DFT results

When fluorite-type O2Sn in #225 is calculated with GGA-PBE, the unit-cell volume (Z = 4) is 136.5 Å³ and the volume per atom is 11.37 Å³. When EuNi2Si2 in #139 is calculated with r²SCAN, the cell volume V (Z = 2) is 155.5 Å³ and the volume per atom is 15.55 Å³. We ran GGA-PBEsol on AlN4Sc2Y in #1 and found that its cell volume V (16 atoms) is 184.3 Å³. When MoSe2Te2W in #156 is calculated with SCAN+rVV10, the unit cell volume is 136.7 Å³ and the number of formula units Z is 1. We ran GFN1-xTB (tight binding) on As3Ga4P in #215 and found that its cell volume V is 189.1 Å³ and its number of formula units Z is 1. We ran SevenNet-l3i5 (machine-learned potential) on Zr3Ag2PdAl3 in P-62m and found that its unit cell volume (Z = 1) is 167.3 Å³. When SiSn2Te6 in #8 is calculated with r2SCAN+rVV10, the cell volume V (72 atoms) is 2353 Å³. We ran vdW-DF2 on B4U in #127 and found that its cell volume is 208.0 Å³ and its number of formula units Z is 4. When B4MgOs3 in #63 is calculated with r2SCAN+rVV10, the unit cell volume is 334.4 Å³ and the number of atoms in the cell is 32. When Cr5O12 in #60 is calculated with r2SCAN+U, the unit cell volume (68 atoms) is 808.5 Å³. When Ag2AlZr2 in #164 is calculated with r²SCAN, the volume of the unit cell is 97.60 Å³ and the number of formula units Z is 1. We ran vdW-DF-cx on D022 Al3Ti and found that its volume of the unit cell is 125.7 Å³ and its number of formula units Z is 2. When Cu4Ru2Si in #40 is calculated with r²SCAN, the volume of the unit cell (140 atoms) is 1691 Å³. We ran r²SCAN on AsBaCu2O5 in #19 and found that its cell volume is 514.1 Å³ and its number of atoms in the cell is 36. When KLaNb2O6 in #123 is calculated with r²SCAN, the unit cell volume (Z = 1) is 131.2 Å³. When SSe4TeZr3 in #8 is calculated with rVV10, the unit cell volume is 481.5 Å³ and the number of atoms in the cell is 18. When GaPtZr4 in #124 is calculated with r²SCAN, the conventional cell volume (12 atoms) is 245.0 Å³. When MnP-type AsRu is calculated with r²SCAN, the unit cell volume is 121.8 Å³ and the number of formula units Z is 4. We ran PET-MAD-S 1.6 (machine-learned potential) on Ruddlesden-Popper MoO4Sr2 and found that its conventional cell volume is 196.1 Å³ and its number of formula units Z is 2. We ran HSE06 on α-P2W and found that its conventional cell volume is 173.3 Å³ and its number of atoms in the cell is 12. We ran GGA-PBEsol on SSb2Y3 in #164 and found that its unit cell volume (6 atoms) is 154.3 Å³ and its volume per atom is 25.72 Å³. We ran r2SCAN+rVV10 on N2O7Zr in #148 and found that its volume of the unit cell (hexagonal axes, 180 atoms) is 2495 Å³. When HfZr3GeSi in C2 is calculated with HSE06, the cell volume V is 233.2 Å³, the number of formula units Z is 2 and the volume per atom is 19.44 Å³. We ran r²SCAN on Ag2Au4Ga in #12 and found that its volume of the conventional unit cell (Z = 2) is 250.5 Å³. We ran LAK on Pb3SeTe2 in #71 and found that its cell volume V is 425.2 Å³ and its number of formula units Z is 2. We ran PET-OMat-S (machine-learned potential) on BeSiN2 in P3m1 and found that its unit cell volume (4 atoms) is 34.24 Å³. When CdHg2Mg2S5 in #119 is calculated with PBE+D3, the volume of the conventional unit cell (20 atoms) is 491.4 Å³ and the volume per atom is 24.57 Å³. When Ba4BiPSe in #107 is calculated with GGA-PBEsol, the unit cell volume (Z = 2) is 586.1 Å³. When Pd4Si in Cmmm is calculated with TM, the unit cell volume (Z = 2) is 149.6 Å³. We ran r²SCAN on LuO6PaSr2 in #14 and found that its volume of the unit cell (Z = 2) is 304.8 Å³. When ordered Sn0.25Si0.75 in #10 is calculated with GGA-PBEsol, the conventional cell volume is 186.1 Å³ and the number of atoms in the cell is 8. We ran r²SCAN on GePb2Si in #156 and found that its cell volume V is 238.5 Å³ and its number of formula units Z is 2.